[GGA-PBEsol] SmPaC2 in R-3m, No. 166: PBEsol orientation-averaged coefficient of linear thermal expansion α at 300 K in the full quasiharmonic approximation = 7.0 ppm/K, PBEsol percentage of the other modes' thermal expansion cancelled at 300 K by phonons that stiffen on expansion = 0.0 %, PBEsol magnitude of the mean linear thermal expansivity at T = 300 K = 6.8 ppm/K
[PBEsol, fully quasi-harmonic] GaAl3 in Pm-3m: PBEsol orientation-averaged coefficient of linear thermal expansion α at 300 K in the full quasiharmonic approximation = 28.8 ppm/K
[PBEsol, fully quasi-harmonic] NbB2 in I4_1/amd, No. 141: PBEsol orientation-averaged coefficient of linear thermal expansion α at 300 K in the full quasiharmonic approximation = 5.9 ppm/K; vs experimental value: NbB2 (P6/mmm): linear thermal expansion coefficient 8 10⁻⁶/K
[GGA-PBEsol] Cs2MgHgF6 in Fm-3m, No. 225: PBEsol orientation-averaged coefficient of linear thermal expansion α at 300 K in the full quasiharmonic approximation = 23.7 ppm/K, fraction of the positive contribution to thermal expansion canceled by modes with negative Grüneisen parameters at 300 K (PBEsol) = 0.0 %
[GGA-PBEsol] ScNb5Ga2Si2 in Amm2, No. 38: PBEsol orientation-averaged coefficient of linear thermal expansion α at 300 K in the full quasiharmonic approximation = 7.4 ppm/K, PBEsol percentage of the other modes' thermal expansion cancelled at 300 K by phonons that stiffen on expansion = 0.0 %
[PBEsol, fully quasi-harmonic] Ti2Ta in P6/mmm, No. 191: PBEsol orientation-averaged coefficient of linear thermal expansion α at 300 K in the full quasiharmonic approximation = 8.6 ppm/K
[PBEsol, fully quasi-harmonic] NaB3O5 in Cc, No. 9: PBEsol orientation-averaged coefficient of linear thermal expansion α at 300 K in the full quasiharmonic approximation = 17.1 ppm/K
[PBEsol, fully quasi-harmonic] Mg2Pd2In in P4/mbm: PBEsol orientation-averaged coefficient of linear thermal expansion α at 300 K in the full quasiharmonic approximation = 21.0 ppm/K
[PBEsol, fully quasi-harmonic] LaOsSi3 in I4mm, No. 107: PBEsol orientation-averaged coefficient of linear thermal expansion α at 300 K in the full quasiharmonic approximation = 8.5 ppm/K
[PBEsol, fully quasi-harmonic] Rb2Lu3AuO6 in R-3m, No. 166: PBEsol orientation-averaged coefficient of linear thermal expansion α at 300 K in the full quasiharmonic approximation = 11.2 ppm/K
[GGA-PBEsol] Mo2Zn9Al3 in P-3m1, No. 164: PBEsol orientation-averaged coefficient of linear thermal expansion α at 300 K in the full quasiharmonic approximation = 12.1 ppm/K, PBEsol percentage of the other modes' thermal expansion cancelled at 300 K by phonons that stiffen on expansion = 0.0 %, mismatch between the PBEsol mean linear thermal expansion coefficient at 300 K and 21 × 10⁻⁶ K⁻¹ = 9.5 ppm/K
[PBEsol, fully quasi-harmonic] L12 HfAl3 in Pm-3m, No. 221: PBEsol orientation-averaged coefficient of linear thermal expansion α at 300 K in the full quasiharmonic approximation = 12.3 ppm/K
[GGA-PBEsol] Mo3ZnGa2B3 in Cmcm, No. 63: PBEsol orientation-averaged coefficient of linear thermal expansion α at 300 K in the full quasiharmonic approximation = 8.9 ppm/K, PBEsol percentage of the other modes' thermal expansion cancelled at 300 K by phonons that stiffen on expansion = 0.0 %
[GGA-PBEsol] SmRhSi3 in I4mm, No. 107: PBEsol orientation-averaged coefficient of linear thermal expansion α at 300 K in the full quasiharmonic approximation = 9.4 ppm/K
[PBEsol, fully quasi-harmonic] CaIrSi3 in I4mm, No. 107: PBEsol orientation-averaged coefficient of linear thermal expansion α at 300 K in the full quasiharmonic approximation = 10.0 ppm/K
[PBEsol, fully quasi-harmonic] ZrBeSi in I41md: PBEsol orientation-averaged coefficient of linear thermal expansion α at 300 K in the full quasiharmonic approximation = 7.3 ppm/K